| Formula | Space group | Theory | Total magnetic moment per formula unit [μB] |
|---|---|---|---|
| Ag2HgSiSe3S | Cm | r²SCAN | 0.00 |